Simulation summary

EAM (force field) predicts that the Pd-Ni-Au compound PdNiAu2 (space group P4/mmm, No. 123) has a conventional cell volume of 59.77 Å³ and a number of atoms in the cell of 4.